Calculated properties

compound, space group, theory, remark, result
Sn5C, No. 119, OFR2, -, unit cell volume 331.1 Å³; number of atoms in the cell 12
Ca3Zn2Ga, No. 123, PET-OMat-S (machine-learned potential), -, volume of the unit cell (Z = 1) 149.9 Å³; volume per atom 24.98 Å³
SrPb2SnTe4, No. 123, HSE06, -, unit cell volume 278.5 Å³; number of atoms in the cell 8
BaSrZr2O6, Amm2, SevenNet-0+D3(BJ) (machine-learned potential), -, cell volume 297.4 Å³; number of formula units Z 2; volume per atom 14.87 Å³
HfCu3S4, P-43m, r2SCAN, -, unit cell volume (8 atoms) 169.4 Å³
BaSrCaRuO6, I-4, r2SCAN, -, cell volume (Z = 2) 281.3 Å³
cadmium metagermanate (CdGeO3), No. 167, SevenNet-l3i5+D3(BJ) (machine-learned potential), -, "volume of the unit cell (hexagonal axes, 30 atoms) 318.4 Å³"
chromium arsenide (CrAs), No. 62, PBE, -, unit cell volume 128.7 Å³; number of formula units Z 4
K2TaBiO6, No. 225, r2SCAN+D3(BJ)-ATM, -, conventional cell volume 536.5 Å³; number of atoms in the cell 40
niobium (Nb), No. 191, r2SCAN, -, cell volume 130.3 Å³; number of atoms in the cell 7
rock-salt zinc sulfide, -, PBEsol, -, cell volume V (Z = 4) 126.6 Å³
CsKAg2TiTe4, No. 28, r2SCAN, -, volume of the conventional unit cell 633.1 Å³; number of atoms in the cell 18
Zr3TiSi4, No. 8, r2SCAN, -, unit cell volume 271.8 Å³; number of formula units Z 2; volume per atom 16.99 Å³
Pt3GaB, No. 11, r2SCAN, -, cell volume (10 atoms) 141.1 Å³; volume per atom 14.11 Å³
TlAgCdSe2, No. 156, r2SCAN+rVV10, -, volume of the conventional unit cell 132.8 Å³; number of atoms in the cell 5
ScBiSe3, No. 8, LDA, -, conventional cell volume (Z = 2) 248.7 Å³; volume per atom 24.87 Å³
lithium metagermanate (Li2GeO3), No. 19, PBEsol, -, volume of the conventional unit cell (Z = 4) 265.6 Å³; volume per atom 11.07 Å³
LiSnBr3, P21/m, r2SCAN, -, conventional cell volume (10 atoms) 321.6 Å³
KAlMo2O8, P-3m1, PBE0, -, cell volume (12 atoms) 193.2 Å³
YCo2SiAs, I4mm, rev-vdW-DF2, -, unit cell volume 149.9 Å³; number of formula units Z 2
BAlNP, No. 160, PBEsol, -, "unit cell volume (hexagonal axes, Z = 3) 137.3 Å³"
B1 aluminum nitride, -, vdW-DF3-opt1, -, cell volume (8 atoms) 66.71 Å³
Co2FeIn, No. 71, r2SCAN+rVV10, -, cell volume (8 atoms) 103.7 Å³
zinc disulfate (ZnS2O7), No. 14, r2SCAN, -, unit cell volume 582.0 Å³; number of atoms in the cell 40; volume per atom 14.55 Å³
thallium hexafluorophosphate (TlPF6), No. 148, r2SCAN, -, unit cell volume (hexagonal axes) 345.4 Å³; number of atoms in the cell 24
lutetium oxyfluoride (LuOF), No. 129, r2SCAN, -, cell volume 75.72 Å³; number of atoms in the cell 6; volume per atom 12.62 Å³
K2NiF4-type calcium orthogermanate, -, PBEsol, doubtful: it relaxed to a cell whose proportions differ from the given one's by over 8%, volume of the unit cell 163.1 Å³; number of formula units Z 2
Sr6InCr(BO3)6, No. 148, r2SCAN+U, -, "unit cell volume (hexagonal axes, 96 atoms) 1152 Å³"
Rb3OsS4, No. 139, r2SCAN, -, unit cell volume (Z = 2) 476.0 Å³; volume per atom 29.75 Å³
Ba2ZnSbSe5, No. 36, r2SCAN+rVV10, -, volume of the conventional unit cell (36 atoms) 1025 Å³; volume per atom 28.48 Å³
SrNi2Ge2, No. 139, SG4, -, unit cell volume (Z = 2) 173.0 Å³; volume per atom 17.30 Å³
brannerite-type CdV2O6, C2/m, LDA, -, volume of the unit cell (18 atoms) 203.7 Å³; volume per atom 11.31 Å³